Within DFT-r2SCAN, Hg2Ag3CuSi2S8 (P1) is found to have a cell volume V of 344.4 Å³ and a number of formula units Z of 1.
LaKO2 (R-3m) was studied in rSCAN, where its cell volume V (hexagonal axes, Z = 3) equals 221.5 Å³.
Within revTPSS, B4P3Sb (Amm2) is found to have a cell volume V (16 atoms) of 210.0 Å³ and a volume per atom of 13.13 Å³.
Within DFT (LDA), NaHS (Pmc21) is found to have a cell volume V of 237.8 Å³, a number of formula units Z of 4 and a volume per atom of 19.82 Å³.
Within MACE-MPA-0 (machine-learned potential), CrFeCo2N4 (Cm) is found to have a cell volume V (16 atoms) of 152.6 Å³.
Within MACE-MPA-0 (machine-learned potential), AuCrS2 (P-3m1) is found to have a cell volume V of 69.73 Å³ and a number of atoms in the cell of 4.
Within DFT-r2SCAN, Ti2VMo2 (R-3m) is found to have a cell volume V (hexagonal axes) of 231.2 Å³ and a number of atoms in the cell of 15.
BaBi2HfO6 (R3) was studied in MACE-MPA-0 (machine-learned potential), where its cell volume V (hexagonal axes, Z = 3) equals 504.8 Å³.